Computed values

When Ba$_2$Ti$_6$O$_{11}$N$_2$ in No. 8 is calculated with DFT (r2SCAN), the energy of formation is -3.11 eV per atom.

We ran r2SCAN with spin–orbit coupling on C$_{15}$H$_9$F$_5$N$_2$O in No. 2 and found that its valence spin splitting is 0.00 meV, its valence spin splitting coefficient α is 0.00 eV Å, its conduction spin splitting is 0.00 meV and its conduction spin splitting coefficient α is 0.00 eV Å.

When In$_2$AlAs$_3$ in No. 139 is calculated with DFT (LDA), the density of states within about 0.2 eV of the Fermi level is 0.513 states/eV per atom.

We ran r2SCAN+rVV10 with HSE06 band edges on the LaOF (001) (P4/nmm)/RuSe$_2$ (100) (Pa$\bar{3}$) interface and found that its valence offset (film less substrate) is -2.08 eV and its conduction offset (film less substrate) is 3.09 eV.

When the ZnTe (110) (F$\bar{4}$3m)/Na$_3$As (0001) (P6$_3$/mmc) interface is calculated with r2SCAN+rVV10 with HSE06 band edges, the valence offset (film less substrate) is -1.02 eV and the conduction offset (film less substrate) is 0.294 eV.

We ran DFT (r2SCAN) on Y$_4$NiAg$_3$ in No. 123 and found that its interband ε2 (0.5 eV) is 55, its interband ε2 (0.75 eV) is 37, its interband ε2 (1 eV) is 20, its interband ε2 (1.25 eV) is 11, its interband ε2 (1.5 eV) is 6.5 and its interband ε2 (2 eV) is 7.1.

We ran DFT (r2SCAN) on Mn$_2$Pd$_4$SiGe in No. 12 (m/n superlattice, m = 2, n = 2) and found that its density of states within about 0.4 eV of the Fermi level is 0.328 states/eV per atom, its spin polarisation near the Fermi level is -7.10 % and its largest spin moment on one atom is 4.075 μB.

We ran hybrid DFT (HSE06) on Nb$_2$MoRu in No. 225 and found that its calculated band gap is 0.00 eV.

We ran r2SCANh on MgHgCd$_2$S$_4$ in No. 121 and found that its electronic permittivity is 5.21, its lowest optical vibration at Γ is 43 cm⁻¹ and its highest vibration at Γ, with the longitudinal shift is 371 cm⁻¹.

We ran DFT (r2SCAN) on Ag$_2$Ga$_2$Sn in No. 12 and found that its width of hyperbolic range is 0.00 eV and its mean interband ε2 from 800 to 2500 nm is 40.

When Hf$_4$C$_3$Cl$_2$ in No. 164 is calculated with r2SCAN+D4, the density is 9.78 g/cm³, the energy above competing phases is 0 meV/atom and the states at Fermi level is 0.14 per eV per atom.

When GaCrGeO$_6$ in No. 102 (for T = 300 K) is calculated with r2SCAN+U, the cubic forces at classical thermal displacements percent of harmonic is 14, the four phonon percent of heat carrying phonons scattering is 5 and the tunnelling percent of conductivity is 6.

We ran DFT (r2SCAN) on CaCeH$_5$ in No. 109 and found that its mean Bader charge (Ca) is 1.50 e, its mean Bader charge (Ce) is 1.81 e and its mean Bader charge (H) is -0.66 e.

When CuNiGe$_2$O$_6$ in No. 15 is calculated with r2SCAN+U, the electron mass (along c) is 3.6 m_e, the electron mass (along b) is 20 m_e and the electron mass (normal to the bc plane) is 46 m_e.

We ran r2SCAN+rVV10 on the KSc(SO$_4$)$_2$(001) surface in No. 12 and found that its surface ionization energy is 5.87 eV.

We ran DFT (r2SCAN) on Ce$_2$PtSi$_2$ in No. 12 and found that its sizes of spin moments (with spin-orbit coupling, Ce) is 0.92 μB and its net spin moment (with spin-orbit coupling) is 2.13 μB per formula unit.

When Fe$_2$Pd$_8$Bi in No. 12 is calculated with DFT (r2SCAN), the elastic constant (C11) is 220 GPa, the elastic constant (C12) is 141 GPa, the elastic constant (C13) is 112 GPa, the elastic constant (C22) is 199 GPa, the elastic constant (C23) is 132 GPa and the elastic constant (C33) is 216 GPa.

When HfTa$_6$Sn$_6$ in No. 191 is calculated with DFT (r2SCAN), the bulk modulus is 129 GPa.

We ran rev-vdW-DF2 on the (11-20) surface of KTaO3 in R-3 (10.9 Å film) and found that its surface ionization energy is 6.55 eV.

When niobium disilicide in No. 63 is calculated with hybrid DFT (HSE06), the lowest optical phonon at the zone centre (negative if imaginary) is 106.9 cm⁻¹.

We ran hybrid DFT (HSE06) on Ba$_2$Pt$_3$CuSn$_4$ in No. 115 (+4.5% axial strain in the [001] direction) (remark: doubtful) and found that its energy relative to the unstrained cell is 11.29 meV/atom.

When amorphous 67.5TiO$_2$-21.2Nb$_2$O$_5$-11.3Ta$_2$O$_5$ (mol%) is calculated with r2SCAN+rVV10 (remark: a learned potential made the glass; this method failed its lab check; its conductivities tend to be low), the Allen-Feldman thermal conductivity (100 K) is 0.441 W/(m K), the Allen-Feldman thermal conductivity (150 K) is 0.624 W/(m K), the Allen-Feldman thermal conductivity (200 K) is 0.756 W/(m K), the Allen-Feldman thermal conductivity (250 K) is 0.852 W/(m K), the Allen-Feldman thermal conductivity (400 K) is 1.01 W/(m K) and the Allen-Feldman thermal conductivity (500 K) is 1.06 W/(m K).

When Rb$_2$LiGaBr$_6$ in No. 225 is calculated with r2SCAN+rVV10, the energy above hull is 61 meV/atom, the cohesive energy is 3.03 eV/atom and the density is 4.20 g/cm³.

When interstitial Bi in Bi4In2S9 in P-3c1 (in the growth that favours it most) is calculated with r2SCAN+rVV10 with HSE06 band edges (remark: further charges may be stable), the formation energy with Fermi level in mid gap is -0.21 eV.

When BaCu$_2$GeSe$_4$ in No. 152 is calculated with r2SCAN+rVV10, the energy above hull is 10 meV/atom, the cohesive energy is 4.01 eV/atom and the density is 5.51 g/cm³. As measured, BaCu2GeSe4 (trigonal, P31) has a density of 5.451 g/cm³ (from X-ray cell).

When Ir$_2$Ge$_5$ in No. 15 is calculated with DFT (r2SCAN), the permittivity at 633 nm (ε1) is 6.9 and the permittivity at 633 nm (ε2) is 16.

We ran hybrid DFT (HSE06) on F substituting for O in pyrope garnet Mg$_3$Al$_2$Si$_3$O$_{12}$ and found that its transition level above valence band (+1/-1) is 5.58 eV and its transition level below conduction band (+1/-1) is 1.48 eV.

We ran DFT-PBEsol on GdIr$_3$B$_2$ in No. 191 and found that its resistivity at 300 K is 42.0 μΩ cm.

We ran PBE0 on the C–Cl complex ($\mathrm{C_{O}}$–$\mathrm{Cl_{O}}$) in monoclinic gallium(III) oxide and found that its transition level above valence band (+1/-1) is 3.61 eV.

We ran r2SCAN+rVV10 on the FeRh$_2$Al$_8$(001) surface in No. 71 (16.0-Å-thick slab) (remark: not the ground state; doubtful: it includes the strain energy of another functional's geometry) and found that its surface energy is 2.03 J/m².

We ran DFT (r2SCAN) on LaIn$_8$ in No. 139 and found that its unscreened plasma energy of free electrons is 5.37 eV, its least unscreened plasma energy over polarisations is 5.19 eV, its lowest plasmon is 11.22 eV, its plasmonic quality −ε1/ε2 at 633 nm is 1.2, its sunlight absorbed by an opaque piece is 19 % and its daylight through a 10 nm film is 12 %.

We ran DFT (r2SCAN) on the 193Ir Mössbauer spectrum of NbFeRuIr in No. 47 and found that its isomer shift against Ir metal (Ir) is 1.20 mm/s.